DFT results

PBE gives B1 rubidium iodide a volume of the unit cell (8 atoms) of 420.5 Å³.
r²SCAN+rVV10 predicts that 2H-NbSe2 (P63/mmc) has a volume of the unit cell of 134.0 Å³ and a number of formula units Z of 2.
SevenNet-l3i5 (machine-learned potential) predicts that As1 Ga4 P3 (P-43m) has a volume of the unit cell of 171.4 Å³, a number of formula units Z of 1 and a volume per atom of 21.42 Å³.
HSE06 predicts that Ba1 Ca1 Mg4 P4 (Cmmm) has a volume of the unit cell of 453.7 Å³ and a number of formula units Z of 2.
HSE06 predicts that As1 Ni1 Sc2 (Amm2) has a volume of the unit cell of 141.2 Å³ and a number of formula units Z of 2.
r2SCAN predicts that low-pressure magnesium boronitride has a volume of the unit cell (14 atoms) of 173.2 Å³ and a volume per atom of 12.37 Å³.
r²SCAN+rVV10 predicts that Cs2RbInBi2 (Ibam) has a volume of the unit cell of 1107 Å³, a number of formula units Z of 4 and a volume per atom of 46.11 Å³.
optB86b-vdW gives CsCu2I3 (Cmcm) a volume of the unit cell (24 atoms) of 816.0 Å³.